## yttrium copper zinc arsenide (YCuZnAs2) (P3m1)
DFT-r2SCAN results
V$_{zz}$(Y): 0.58 ×10²¹ V/m²
EFG asymmetry parameter η at the Y site: 0.00
V$_{zz}$(Cu): 1.77 ×10²¹ V/m²
EFG asymmetry parameter η at the Cu site: 0.00
magnitude of e²qQ/h at the Cu site: 9.44 MHz
highest NQR transition frequency for Cu: 4.72 MHz

## Hg$_2$BaO$_2$Cl$_2$ (P4/mbm)
DFT-r2SCAN results
V$_{zz}$(Ba): -15.8 ×10²¹ V/m²
EFG asymmetry parameter η at the Ba site: 0.16
magnitude of e²qQ/h at the Ba site: 90.4 MHz
highest NQR transition frequency for Ba: 45.4 MHz
V$_{zz}$(O): -12.0 ×10²¹ V/m²
EFG asymmetry parameter η at the O site: 0.57

## Pd$_2$Te$_3$ (R$\bar{3}$m)
r2SCAN+rVV10 results
V$_{zz}$(Pd): 0.84 ×10²¹ V/m²
EFG asymmetry parameter η at the Pd site: 0.00
magnitude of e²qQ/h at the Pd site: 13.4 MHz
highest NQR transition frequency for Pd: 4.02 MHz

## FeBa$_2$SbSe$_5$ (Pnma)
r2SCAN+rVV10 results
V$_{zz}$(Ba): -1.84 ×10²¹ V/m²
EFG asymmetry parameter η at the Ba site: 0.71
magnitude of e²qQ/h at the Ba site: 10.5 MHz
highest NQR transition frequency for Ba: 5.66 MHz
V$_{zz}$(Fe): -2.93 ×10²¹ V/m²
EFG asymmetry parameter η at the Fe site: 0.77

## Cs2TiF6 (P-3m1)
DFT-r2SCAN results
V$_{zz}$(Cs): 1.86 ×10²¹ V/m²
EFG asymmetry parameter η at the Cs site: 0.00
magnitude of e²qQ/h at the Cs site: 0.155 MHz
highest NQR transition frequency for Cs: 0.033 MHz
V$_{zz}$(Ti): 1.15 ×10²¹ V/m²
EFG asymmetry parameter η at the Ti site: 0.00

## HgCeTlTe$_3$ (Cmcm)
r2SCAN+rVV10 results
V$_{zz}$(Tl): -4.57 ×10²¹ V/m²

## Rh$_2$Mg$_2$Si (P4/mbm)
DFT-r2SCAN results
V$_{zz}$(Mg): 1.86 ×10²¹ V/m²
EFG asymmetry parameter η at the Mg site: 0.66
magnitude of e²qQ/h at the Mg site: 8.96 MHz
highest NQR transition frequency for Mg: 2.51 MHz
V$_{zz}$(Rh): 3.82 ×10²¹ V/m²
EFG asymmetry parameter η at the Rh site: 0.36

## CaS$_3$O$_{10}$ (P2$_1$/c)
DFT-r2SCAN results
V$_{zz}$(Ca): 1.24 ×10²¹ V/m²
EFG asymmetry parameter η at the Ca site: 0.45
magnitude of e²qQ/h at the Ca site: 1.22 MHz
highest NQR transition frequency for Ca: 0.256 MHz

## AuSr$_2$Si (Amm2)
DFT-r2SCAN results
V$_{zz}$(Si): 2.30 ×10²¹ V/m²
EFG asymmetry parameter η at the Si site: 0.99

## ordered In$_{0.5}$GaAl$_{0.5}$S$_3$ (C2/c)
DFT-r2SCAN results
V$_{zz}$(In): -7.11 ×10²¹ V/m²
EFG asymmetry parameter η at the In site: 0.07
magnitude of e²qQ/h at the In site: 133 MHz
highest NQR transition frequency for In: 22.1 MHz
V$_{zz}$(Ga): -2.50 ×10²¹ V/m²
EFG asymmetry parameter η at the Ga site: 0.99

## RuCoAsO$_6$ (P$\bar{3}$1c)
r2SCAN+U results
V$_{zz}$(Co): 8.77 ×10²¹ V/m²
EFG asymmetry parameter η at the Co site: 0.31
magnitude of e²qQ/h at the Co site: 89.0 MHz
highest NQR transition frequency for Co: 18.9 MHz
V$_{zz}$(Ru): 3.44 ×10²¹ V/m²
EFG asymmetry parameter η at the Ru site: 0.10

## AgTeSeCl (P2$_1$/c)
r2SCAN+rVV10 results
V$_{zz}$(Cl): -7.68 ×10²¹ V/m²
EFG asymmetry parameter η at the Cl site: 0.55
magnitude of e²qQ/h at the Cl site: 15.2 MHz
highest NQR transition frequency for Cl: 7.96 MHz

## Sn$_2$SrF$_6$ (C2/c)
DFT-r2SCAN results
V$_{zz}$(Sr): 4.27 ×10²¹ V/m²
EFG asymmetry parameter η at the Sr site: 0.14
magnitude of e²qQ/h at the Sr site: 31.5 MHz
highest NQR transition frequency for Sr: 5.24 MHz
V$_{zz}$(Sn): -21.7 ×10²¹ V/m²
EFG asymmetry parameter η at the Sn site: 0.35

## Al$_3$Pt$_4$PdY$_2$ (P$\bar{4}$m2)
DFT-r2SCAN results
V$_{zz}$(Y): 5.94 ×10²¹ V/m²
EFG asymmetry parameter η at the Y site: 0.29
V$_{zz}$(Pd): -3.48 ×10²¹ V/m²
EFG asymmetry parameter η at the Pd site: 0.00
magnitude of e²qQ/h at the Pd site: 55.5 MHz
highest NQR transition frequency for Pd: 16.6 MHz

## AlMg$_2$Ca$_8$ (Imm2)
DFT-r2SCAN results
V$_{zz}$(Mg): -0.66 ×10²¹ V/m²
EFG asymmetry parameter η at the Mg site: 0.28
magnitude of e²qQ/h at the Mg site: 3.17 MHz
highest NQR transition frequency for Mg: 0.937 MHz
V$_{zz}$(Al): -1.35 ×10²¹ V/m²
EFG asymmetry parameter η at the Al site: 0.07

## Bi$_2$NiSr (P4/nmm)
r2SCAN+rVV10 results
V$_{zz}$(Sr): -1.86 ×10²¹ V/m²
EFG asymmetry parameter η at the Sr site: 0.00
magnitude of e²qQ/h at the Sr site: 13.7 MHz
highest NQR transition frequency for Sr: 2.29 MHz
V$_{zz}$(Ni): 0.29 ×10²¹ V/m²
EFG asymmetry parameter η at the Ni site: 0.00

## ZnLa$_8$ (I4/mmm)
DFT-r2SCAN results
V$_{zz}$(Zn): 1.27 ×10²¹ V/m²
EFG asymmetry parameter η at the Zn site: 0.00
magnitude of e²qQ/h at the Zn site: 3.75 MHz
highest NQR transition frequency for Zn: 1.12 MHz

## ErMoO4Cl (C2/m)
DFT-r2SCAN results
V$_{zz}$(Mo): 7.78 ×10²¹ V/m²
EFG asymmetry parameter η at the Mo site: 0.10
magnitude of e²qQ/h at the Mo site: 4.14 MHz
highest NQR transition frequency for Mo: 1.24 MHz
V$_{zz}$(Cl): 4.15 ×10²¹ V/m²
EFG asymmetry parameter η at the Cl site: 0.46

## MgIrPd2B (P4/mmm)
DFT-r2SCAN results
V$_{zz}$(B): -0.74 ×10²¹ V/m²
EFG asymmetry parameter η at the B site: 0.00
magnitude of e²qQ/h at the B site: 0.730 MHz
highest NQR transition frequency for B: 0.365 MHz

## WMnCa$_2$O$_6$ (P2$_1$/c)
r2SCAN+U results
V$_{zz}$(Ca): -2.35 ×10²¹ V/m²
EFG asymmetry parameter η at the Ca site: 0.43
magnitude of e²qQ/h at the Ca site: 2.32 MHz
highest NQR transition frequency for Ca: 0.488 MHz
V$_{zz}$(Mn): -1.01 ×10²¹ V/m²
EFG asymmetry parameter η at the Mn site: 0.58

## Y2RhAgAl4 (Amm2)
DFT-r2SCAN results
V$_{zz}$(Rh): 3.58 ×10²¹ V/m²
EFG asymmetry parameter η at the Rh site: 0.39
V$_{zz}$(Ag): 5.69 ×10²¹ V/m²
EFG asymmetry parameter η at the Ag site: 0.32

## YBSe$_3$ (P2$_1$/c)
DFT-r2SCAN results
V$_{zz}$(Y): -4.34 ×10²¹ V/m²
EFG asymmetry parameter η at the Y site: 0.32
V$_{zz}$(B): 2.51 ×10²¹ V/m²
EFG asymmetry parameter η at the B site: 0.10
magnitude of e²qQ/h at the B site: 2.47 MHz
highest NQR transition frequency for B: 1.24 MHz

## Li$_7$N$_2$Cl (R$\bar{3}$m)
DFT-r2SCAN results
V$_{zz}$(N): 0.76 ×10²¹ V/m²
EFG asymmetry parameter η at the N site: 0.00
magnitude of e²qQ/h at the N site: 0.377 MHz
highest NQR transition frequency for N: 0.283 MHz
V$_{zz}$(Cl): 0.88 ×10²¹ V/m²
EFG asymmetry parameter η at the Cl site: 0.00

## AuSO4 (C2/c)
DFT-r2SCAN results
V$_{zz}$(S): -0.61 ×10²¹ V/m²
magnitude of e²qQ/h at the S site: 1.03 MHz
highest NQR transition frequency for S: 0.517 MHz

## Sn$_4$Cu$_2$NbTi (P4mm)
DFT-r2SCAN results
V$_{zz}$(Ti): -1.67 ×10²¹ V/m²
EFG asymmetry parameter η at the Ti site: 0.00
magnitude of e²qQ/h at the Ti site: 9.98 MHz
highest NQR transition frequency for Ti: 2.14 MHz
V$_{zz}$(Nb): -5.18 ×10²¹ V/m²
EFG asymmetry parameter η at the Nb site: 0.00

## CdAl2Se4 (Fd-3m)
DFT-r2SCAN results
V$_{zz}$(Cd): 0.00 ×10²¹ V/m²
V$_{zz}$(Al): -0.36 ×10²¹ V/m²
EFG asymmetry parameter η at the Al site: 0.00
magnitude of e²qQ/h at the Al site: 1.27 MHz
highest NQR transition frequency for Al: 0.380 MHz
V$_{zz}$(Se): 2.54 ×10²¹ V/m²

## TaMnTe$_4$ (P$\bar{3}$m1)
r2SCAN+rVV10 results
V$_{zz}$(Mn): -0.96 ×10²¹ V/m²
EFG asymmetry parameter η at the Mn site: 0.00
magnitude of e²qQ/h at the Mn site: 7.65 MHz
highest NQR transition frequency for Mn: 2.29 MHz
V$_{zz}$(Ta): -19.5 ×10²¹ V/m²
EFG asymmetry parameter η at the Ta site: 0.00

## CuTlSbTe$_3$ (P2$_1$/m)
r2SCAN+rVV10 results
V$_{zz}$(Tl): -2.73 ×10²¹ V/m²
EFG asymmetry parameter η at the Tl site: 0.49
V$_{zz}$(Cu): 2.55 ×10²¹ V/m²
EFG asymmetry parameter η at the Cu site: 0.54
magnitude of e²qQ/h at the Cu site: 13.6 MHz
highest NQR transition frequency for Cu: 7.10 MHz

## SnAl$_3$Au$_4$Ca$_2$ (P$\bar{4}$m2)
DFT-r2SCAN results
V$_{zz}$(Ca): 1.12 ×10²¹ V/m²
EFG asymmetry parameter η at the Ca site: 0.41
magnitude of e²qQ/h at the Ca site: 1.11 MHz
highest NQR transition frequency for Ca: 0.233 MHz
V$_{zz}$(Sn): -5.33 ×10²¹ V/m²
EFG asymmetry parameter η at the Sn site: 0.00

## La2Ni4InGe3 (P-4m2)
DFT-r2SCAN results
V$_{zz}$(La): 5.90 ×10²¹ V/m²
EFG asymmetry parameter η at the La site: 0.52
magnitude of e²qQ/h at the La site: 29.4 MHz
highest NQR transition frequency for La: 6.12 MHz
V$_{zz}$(In): -10.3 ×10²¹ V/m²
EFG asymmetry parameter η at the In site: 0.00

## TaPdBa$_4$O$_8$ (Cmmm)
DFT-r2SCAN results
V$_{zz}$(Ta): -3.45 ×10²¹ V/m²
EFG asymmetry parameter η at the Ta site: 0.22
magnitude of e²qQ/h at the Ta site: 265 MHz
highest NQR transition frequency for Ta: 56.5 MHz

## InAu$_4$Ca$_3$ (R$\bar{3}$m)
DFT-r2SCAN results
V$_{zz}$(In): 2.12 ×10²¹ V/m²
EFG asymmetry parameter η at the In site: 0.00
magnitude of e²qQ/h at the In site: 39.6 MHz
highest NQR transition frequency for In: 6.60 MHz